Computed values

formula; functional; remark; result; measured
interface of In0.25Al0.5625Ga0.1875As0.5Sb0.5 with InAs, strained to InAs (110); HSE06 + SOC; -; "conduction band discontinuity ΔE_c (positive if higher in InAs) -0.898 eV; valence band discontinuity ΔE_v (positive if higher in In0.25Al0.5625Ga0.1875As0.5Sb0.5) 0.173 eV; computed E_g(In0.25Al0.5625Ga0.1875As0.5Sb0.5) 1.025 eV; computed E_g(InAs) 0.300 eV"; -
interface of AlGaSb (Al fraction 0.3125) with In0.6875Al0.3125As0.5625Sb0.4375, strained to GaSb (001); HSE06 + SOC; -; "conduction band discontinuity ΔE_c (positive if higher in In0.6875Al0.3125As0.5625Sb0.4375) -0.597 eV; valence band discontinuity ΔE_v (positive if higher in Al0.3125Ga0.6875Sb) 0.252 eV; computed E_g(Al0.3125Ga0.6875Sb) 0.984 eV; computed E_g(In0.6875Al0.3125As0.5625Sb0.4375) 0.639 eV"; -
interface of Si with SiGe (Ge fraction 0.4375), strained to Si (001); HSE06 + SOC; -; "conduction band discontinuity ΔE_c (positive if higher in Si0.5625Ge0.4375) 0.149 eV; valence band discontinuity ΔE_v (positive if higher in Si) -0.456 eV; computed E_g(Si) 1.123 eV; computed E_g(Si0.5625Ge0.4375) 0.816 eV"; -
LaGa0.5Lu0.5O3/Ca0.5Pb0.5ZrO3 on LaInO3(001); a dielectric-dependent hybrid + SOC; this method failed a lab check: barrier for electrons; conduction band discontinuity ΔE_c (positive if higher in Ca0.5Pb0.5ZrO3) -1.389 eV; -
interface of AlAs with Zn0.25Mg0.75S0.6875Se0.3125, strained to GaAs (110); HSE06 + SOC; this method failed a lab check: barrier for electrons; conduction band discontinuity ΔE_c (positive if higher in Zn0.25Mg0.75S0.6875Se0.3125) 0.078 eV; -
interface of InGaAs (In fraction 0.6875) with AlAsSb (Sb fraction 0.4375), strained to InP (001); HSE06 + SOC; -; "conduction band discontinuity ΔE_c (positive if higher in AlAs0.5625Sb0.4375) 0.948 eV; valence band discontinuity ΔE_v (positive if higher in In0.6875Ga0.3125As) 0.127 eV; computed E_g(In0.6875Ga0.3125As) 0.477 eV; computed E_g(AlAs0.5625Sb0.4375) 1.553 eV"; -
interface of BiScO3 with KNbO3, strained to KTaO3 (001); a dielectric-dependent hybrid + SOC; this method failed a lab check: barrier for electrons; conduction band discontinuity ΔE_c (positive if higher in KNbO3) -1.266 eV; -
interface of LaAl0.75Y0.25O3 with Sr0.5Pb0.5Sn0.75Ge0.25O3, strained to SrTiO3 (001); a dielectric-dependent hybrid + SOC; this method failed a lab check: barrier for electrons; conduction band discontinuity ΔE_c (positive if higher in Sr0.5Pb0.5Sn0.75Ge0.25O3) -2.92 eV; -
interface of GaN with In0.1875Al0.1875Ga0.625N, strained to GaN (10−10); HSE06 + SOC; -; "conduction band discontinuity ΔE_c (positive if higher in In0.1875Al0.1875Ga0.625N) -0.259 eV; computed E_g(GaN) 3.22 eV; computed E_g(In0.1875Al0.1875Ga0.625N) 2.97 eV"; -
interface of InAlAs (In fraction 0.75) with InAsSb (Sb fraction 0.125), strained to GaSb (001); HSE06 + SOC; -; "conduction band discontinuity ΔE_c (positive if higher in InAs0.875Sb0.125) -0.300 eV; valence band discontinuity ΔE_v (positive if higher in In0.75Al0.25As) -0.196 eV; computed E_g(In0.75Al0.25As) 0.631 eV; computed E_g(InAs0.875Sb0.125) 0.135 eV"; -
interface of InP with In0.5Ga0.5As0.5625P0.4375, strained to InP (001); HSE06 + SOC; -; "conduction band discontinuity ΔE_c (positive if higher in In0.5Ga0.5As0.5625P0.4375) -0.068 eV; valence band discontinuity ΔE_v (positive if higher in InP) -0.334 eV; computed E_g(InP) 1.384 eV; computed E_g(In0.5Ga0.5As0.5625P0.4375) 0.983 eV"; -
interface of InAlAs (In fraction 0.5625) with In0.8125Ga0.1875As0.375P0.625, strained to InP (001); HSE06 + SOC; -; "conduction band discontinuity ΔE_c (positive if higher in In0.8125Ga0.1875As0.375P0.625) -0.266 eV; valence band discontinuity ΔE_v (positive if higher in In0.5625Al0.4375As) 0.0277 eV; computed E_g(In0.5625Al0.4375As) 1.29 eV; computed E_g(In0.8125Ga0.1875As0.375P0.625) 1.05 eV"; -
In0.4375Ga0.5625As/Al0.375Ga0.625As0.75Sb0.25 on GaAs(001); HSE06 + SOC; -; "conduction band discontinuity ΔE_c (positive if higher in Al0.375Ga0.625As0.75Sb0.25) 0.692 eV; valence band discontinuity ΔE_v (positive if higher in In0.4375Ga0.5625As) -0.0643 eV; computed E_g(In0.4375Ga0.5625As) 0.784 eV; computed E_g(Al0.375Ga0.625As0.75Sb0.25) 1.41 eV"; -
In0.375Ga0.625As/In0.875Al0.0625Ga0.0625P on In0.375Al0.625As(001); HSE06 + SOC; -; "conduction band discontinuity ΔE_c (positive if higher in In0.875Al0.0625Ga0.0625P) 0.349 eV; valence band discontinuity ΔE_v (positive if higher in In0.375Ga0.625As) 0.479 eV; computed E_g(In0.375Ga0.625As) 0.726 eV; computed E_g(In0.875Al0.0625Ga0.0625P) 1.55 eV"; -
interface of InAlAs (In fraction 0.5) with Al0.4375Ga0.5625As0.0625Sb0.9375, strained to AlAs0.1875Sb0.8125 (001); HSE06 + SOC; -; "conduction band discontinuity ΔE_c (positive if higher in Al0.4375Ga0.5625As0.0625Sb0.9375) 0.643 eV; valence band discontinuity ΔE_v (positive if higher in In0.5Al0.5As) -0.561 eV; computed E_g(In0.5Al0.5As) 1.060 eV; computed E_g(Al0.4375Ga0.5625As0.0625Sb0.9375) 1.142 eV"; -
interface of β-Ga2O3 with β-AlGaO3, strained to β-Al0.5In0.25Ga1.25O3 (010); a dielectric-dependent hybrid + SOC; -; "conduction band discontinuity ΔE_c (positive if higher in β-AlGaO3) 1.04 eV; computed E_g(β-Ga2O3) 4.99 eV; computed E_g(β-AlGaO3) 6.06 eV"; -
interface of InAs with GaAsSb (Sb fraction 0.8125), strained to GaSb (001); HSE06 + SOC; -; "conduction band discontinuity ΔE_c (positive if higher in GaAs0.1875Sb0.8125) 0.631 eV; valence band discontinuity ΔE_v (positive if higher in InAs) -0.523 eV; computed E_g(InAs) 0.263 eV; computed E_g(GaAs0.1875Sb0.8125) 0.371 eV"; -
interface of La0.5Y0.5ScO3 with LaGaO3, strained to La0.5Y0.5ScO3 (001); a dielectric-dependent hybrid + SOC; this method failed a lab check: barrier for electrons; conduction band discontinuity ΔE_c (positive if higher in LaGaO3) -0.847 eV; -
Sr0.5Pb0.5TiO3/La0.5Y0.5Al0.75Sc0.25O3 on SrTiO3(001); a dielectric-dependent hybrid + SOC; this method failed a lab check: barrier for electrons; conduction band discontinuity ΔE_c (positive if higher in La0.5Y0.5Al0.75Sc0.25O3) 3.080 eV; -
Al0.375Ga0.625As/In0.1875Al0.1875Ga0.625As on GaAs(001); HSE06 + SOC; -; "conduction band discontinuity ΔE_c (positive if higher in In0.1875Al0.1875Ga0.625As) -0.296 eV; valence band discontinuity ΔE_v (positive if higher in Al0.375Ga0.625As) -0.181 eV; computed E_g(Al0.375Ga0.625As) 1.812 eV; computed E_g(In0.1875Al0.1875Ga0.625As) 1.336 eV"; -
AlAs0.8125P0.1875/AlAs on AlAs0.8125P0.1875(001); HSE06 + SOC; -; "conduction band discontinuity ΔE_c (positive if higher in AlAs) 0.049 eV; valence band discontinuity ΔE_v (positive if higher in AlAs0.8125P0.1875) -0.105 eV; computed E_g(AlAs0.8125P0.1875) 1.992 eV; computed E_g(AlAs) 1.936 eV"; -
In0.125Ga0.875As0.25P0.75/AlP on AlAs0.125P0.875(001); HSE06 + SOC; -; "conduction band discontinuity ΔE_c (positive if higher in AlP) -0.594 eV; valence band discontinuity ΔE_v (positive if higher in In0.125Ga0.875As0.25P0.75) 0.806 eV; computed E_g(In0.125Ga0.875As0.25P0.75) 1.993 eV; computed E_g(AlP) 2.206 eV"; -
interface of Ge with AlAs, strained to AlAs (110); HSE06 + SOC; this method failed a lab check: barrier for electrons; conduction band discontinuity ΔE_c (positive if higher in AlAs) 0.048 eV; the interface of Ge with AlAs: conduction band offset 0.55 eV (AlAs's edge is the higher, 300 K)
interface of SiGe (Ge fraction 0.625) with SiSn (Sn fraction 0.125), strained to Si0.875Sn0.125 (001); HSE06 + SOC; -; "conduction band discontinuity ΔE_c (positive if higher in Si0.875Sn0.125) -0.279 eV; valence band discontinuity ΔE_v (positive if higher in Si0.375Ge0.625) 0.172 eV; computed E_g(Si0.375Ge0.625) 0.936 eV; computed E_g(Si0.875Sn0.125) 0.829 eV"; -
interface of CdMgS (Cd fraction 0.625) with Ge, strained to Ge (110); HSE06 + SOC; this method failed a lab check: barrier for electrons; conduction band discontinuity ΔE_c (positive if higher in Ge) 0.165 eV; -
LaGa0.5Lu0.5O3/Sr0.5Pb0.5TiO3 on NdScO3(001); a dielectric-dependent hybrid + SOC; this method failed a lab check: barrier for electrons; conduction band discontinuity ΔE_c (positive if higher in Sr0.5Pb0.5TiO3) -3.261 eV; -
interface of SrSnO3 with PbHfO3, strained to Sr0.5Pb0.5Hf0.5Sn0.5O3 (001); a dielectric-dependent hybrid + SOC; this method failed a lab check: barrier for electrons; conduction band discontinuity ΔE_c (positive if higher in PbHfO3) 0.805 eV; -
interface of In0.1875Ga0.8125As0.6875Sb0.3125 with In0.125Al0.6875Ga0.1875As0.625Sb0.375, strained to InP (001); HSE06 + SOC; -; "conduction band discontinuity ΔE_c (positive if higher in In0.125Al0.6875Ga0.1875As0.625Sb0.375) 0.742 eV; valence band discontinuity ΔE_v (positive if higher in In0.1875Ga0.8125As0.6875Sb0.3125) 0.244 eV; computed E_g(In0.1875Ga0.8125As0.6875Sb0.3125) 0.569 eV; computed E_g(In0.125Al0.6875Ga0.1875As0.625Sb0.375) 1.55 eV"; -
interface of ZnS0.625Se0.1875Te0.1875 with ZnSSe (Se fraction 0.8125), strained to GaAs (001); HSE06 + SOC; -; "conduction band discontinuity ΔE_c (positive if higher in ZnS0.1875Se0.8125) -0.089 eV; valence band discontinuity ΔE_v (positive if higher in ZnS0.625Se0.1875Te0.1875) 0.133 eV; computed E_g(ZnS0.625Se0.1875Te0.1875) 2.354 eV; computed E_g(ZnS0.1875Se0.8125) 2.399 eV"; -
interface of InAlP (In fraction 0.125) with InGaP (In fraction 0.6875), strained to GaAs0.9375Sb0.0625 (001); HSE06 + SOC; -; "conduction band discontinuity ΔE_c (positive if higher in In0.6875Ga0.3125P) 0.128 eV; valence band discontinuity ΔE_v (positive if higher in In0.125Al0.875P) -0.360 eV; computed E_g(In0.125Al0.875P) 1.892 eV; computed E_g(In0.6875Ga0.3125P) 1.659 eV"; -
interface of In0.1875Ga0.8125As0.6875P0.3125 with AlAs, strained to GaAs (001); HSE06 + SOC; -; "conduction band discontinuity ΔE_c (positive if higher in AlAs) 0.102 eV; valence band discontinuity ΔE_v (positive if higher in In0.1875Ga0.8125As0.6875P0.3125) 0.483 eV; computed E_g(In0.1875Ga0.8125As0.6875P0.3125) 1.386 eV; computed E_g(AlAs) 1.971 eV"; -
interface of β-(Al0.25Ga0.75)2O3 with β-AlIn0.5Ga0.5O3, strained to β-(Al0.25Ga0.75)2O3 (001); a dielectric-dependent hybrid + SOC; -; "conduction band discontinuity ΔE_c (positive if higher in β-AlIn0.5Ga0.5O3) -0.280 eV; computed E_g(β-(Al0.25Ga0.75)2O3) 5.547 eV; computed E_g(β-AlIn0.5Ga0.5O3) 5.142 eV"; -